DFT-PBEsol gives SrPbCu2Sb2 in P-3m1 a ΔHf of -0.31 eV atom⁻¹.
r²SCAN+rVV10 gives Nb2WSe4S2 in R3m, No. 160 a ΔHf of -0.92 eV atom⁻¹.
DFT-r2SCAN gives BaSrCd2Bi2H2 in P4mm (1 + 1 superlattice) a ΔHf of -0.60 eV atom⁻¹.
DFT (LDA) gives InB4P3As2 in R3m (remark: doubtful: it includes the strain energy of another functional's geometry) a ΔHf of -0.04 eV atom⁻¹.
DFT-r2SCAN predicts that CuPdF5 in Immm has a ΔHf of -1.57 eV atom⁻¹.
DFT-r2SCAN gives YPdGa in Pnma, No. 62 a ΔHf of -0.95 eV atom⁻¹.
DFT-r2SCAN gives Sc6Mg2N in Fm-3m, No. 225 a ΔHf of -0.48 eV atom⁻¹.
In the lab, CuInTe2 (I-42d) shows a formation enthalpy of -107.1 kJ/mol. PET-OMAD-S (machine-learned potential) predicts that CuInTe2 in I-42d has a ΔHf of -0.21 eV atom⁻¹.
r²SCAN+rVV10 gives SnSc4Se7 in P-3m1, No. 164 a ΔHf of -1.65 eV atom⁻¹.
DFT-r2SCAN gives Zr2Rh3In in P-3m1, No. 164 a ΔHf of -0.81 eV atom⁻¹.
As measured, LaNi (Cmcm) has a formation enthalpy of -49.6 kJ/mol (298 K, high temperature calorimetry). DFT-r2SCAN predicts that LaNi in Cmcm, No. 63 has a ΔHf of -0.26 eV atom⁻¹.
DFT-PBEsol gives Nb4ZnGaC2 in P-6m2, No. 187 a ΔHf of -0.52 eV atom⁻¹.
As measured, Na2S2O5 (P21/c) has a formation enthalpy of -1478 kJ/mol. DFT-r2SCAN predicts that Na2S2O5 in P21/m has a ΔHf of -1.63 eV atom⁻¹.
Measurements on HgTe (F-43m) find a formation enthalpy of -7.6 kcal/mol (298 K). r²SCAN+rVV10 gives coloradoite (HgTe) a ΔHf of -0.16 eV atom⁻¹.
DFT-r2SCAN gives Ca2C2H in C2/c, No. 15 a ΔHf of -0.27 eV atom⁻¹.
DFT-HSE06 predicts that NbRu4Mo in P-6m2, No. 187 (remark: doubtful: it includes the strain energy of another functional's geometry) has a ΔHf of -0.15 eV atom⁻¹.